Calculations on ErPdGa2 in #63 with r2SCAN yield a states at the Fermi level per eV per atom of its element (Er 5d) of 0.61, a states at the Fermi level per eV per atom of its element (Pd 4d) of 0.17, a states at the Fermi level per eV per atom of its element (Ga 4s) of 0.028 and a states at the Fermi level per eV per atom of its element (Ga 4p) of 0.26.

Calculations on a random alloy of Fe0.25Mn0.75B4 in Pnnm with r2SCAN yield a mixing energy of 2.4 meV/atom, an interaction parameter of 0.063 eV per shared site, a net spin moment of 0.00 μB/atom, a density of 4.55 g/cm³ and a volume above Vegard's law of 0.0 %.